r2SCAN+rVV10 and r2SCAN run on ordered WSe₁.₅S₀.₅ in P6̄m2, No. 187 finished: hole Fröhlich parameter αh = 0.014, hole polaron binding energy = 0.46 meV, m_pol (holes) = 0.77 m₀
r2SCAN run on orthorhombic Tb₂TiO₅ finished: hole Fröhlich parameter αh = 3.86, hole polaron binding energy = 293 meV, average energy of the polar longitudinal-optic modes = 73 meV
r2SCAN run on CaBiO₃ in R3, No. 146 finished: hole Fröhlich parameter αh = 6.90, average energy of the polar longitudinal-optic modes = 56 meV
r2SCAN+rVV10 and r2SCAN run on AgPb₂Br₅ in C2/c, No. 15 finished: hole Fröhlich parameter αh = 5.11, hole polaron binding energy = 86 meV, average energy of the polar longitudinal-optic modes = 16 meV